First-principles data

compound, space group, system, theory, remark, result
MgGe4V8O16F8, P1, -, DFT-HSE06, -, sizes of the largest moments within atomic spheres (V) 2.01 μB
monoclinic Pd8AgAs2 (palladium silver arsenide), Cm, -, DFT-r2SCAN, -, nearest neighbours (Pd–As) 2.46 Å; nearest neighbours (Pd–Ag) 2.72 Å
cubic Pd4AuSe8 (palladium gold selenide), F-43m, -, DFT-r2SCAN, -, field gradient Vzz (Au) 0.00 ×10²¹ V/m²
Ba3LaO4, Pmn21, -, DFT-r2SCAN, -, density 5.30 g/cm³
NiPt2Cu, R-3m, -, DFT-r2SCAN, -, interband ε2 (3 eV) 11; interband ε2 (5 eV) 4.9
tetragonal Ti2FeCoPt2Al2, P-4m2, -, DFT-r2SCAN, -, field gradient Vzz (Ti) 0.75 ×10²¹ V/m²; field gradient's asymmetry (Ti) 0.95; quadrupole coupling size (Ti) 4.48 MHz; highest NQR line (Ti) 0.868 MHz; field gradient Vzz (Fe) -0.82 ×10²¹ V/m²; field gradient's asymmetry (Fe) 0.00
CoIrPd8, Cmmm, -, DFT-r2SCAN, -, density 12.60 g/cm³; energy above competing phases 49 meV/atom; cohesive energy 4.43 eV/atom; states at Fermi level 1.06 per eV per atom
triclinic NiS2F2, P-1, -, r²SCAN+rVV10, -, nearest neighbours (S–S) 1.91 Å; nearest neighbours (Ni–F) 1.95 Å
1T-niobium disulfide, P-3m1, -, "r²SCAN, for the best-conducting or the mean polarisation", above a zero of ε1 at 2.51 eV that is too damped to count, energy of the lowest plasmon for the best-conducting or the mean polarisation 21.74 eV
monoclinic Zr2Ti2Co2In5 intermetallic, P2/m, -, DFT-r2SCAN, -, field gradient Vzz (Zr) 4.54 ×10²¹ V/m²; field gradient's asymmetry (Zr) 0.96; quadrupole coupling size (Zr) 19.3 MHz; highest NQR line (Zr) 5.14 MHz; field gradient Vzz (Ti) 2.99 ×10²¹ V/m²; field gradient's asymmetry (Ti) 0.67
Ba3MgW2O9, C2, -, r²SCAN+U, -, bulk over shear modulus 1.82; longitudinal sound speed 5.61 km/s; transverse sound speed 3.16 km/s; mean sound speed 3.51 km/s; Debye temperature 439 K; minimum lattice thermal conductivity 1.2 W/(m K)
tetragonal BaSrZn2F8 (barium strontium zinc fluoride), I-4, at 300 K, DFT-r2SCAN, -, lattice thermal conductivity (a) 1.3 W/(m K); lattice thermal conductivity (b) 1.3 W/(m K); lattice thermal conductivity (c) 1.1 W/(m K)
Au on AlGaAs2(001), -, -, r²SCAN with HSE06 band edges, this method failed a lab check: a barrier's change between two contacts on one III–V crystal; this method failed a lab check: a barrier's change between two nitrides or other such compounds on Si or Ge, electron barrier 1.14 eV; hole barrier 0.60 eV
triclinic C12H12Cl4N2Pd, P-1, -, PET-OMat-S+D3(BJ) (machine-learned potential), -, formation energy -0.26 eV/atom
tetragonal ZrPt9Sn2 intermetallic, P4/mmm, -, DFT-r2SCAN, -, "electrons per atom (filled shells, Sn 5p) 2.5; band centre from the Fermi level (filled shells, Sn 5p) -5.43 eV"
orthorhombic CsNaZrTe3 (cesium sodium zirconium telluride), Cmcm, -, r²SCAN+rVV10, -, "electrons per atom (filled shells, Cs 5p) 6.0; band centre from the valence band top (filled shells, Cs 5p) -8.45 eV; electrons per atom (filled shells, Zr 4d) 2.8; electrons per atom (filled shells, Te 5s) 1.8; band centre from the valence band top (filled shells, Te 5s) -10.11 eV; electrons per atom (filled shells, Te 5p) 4.8"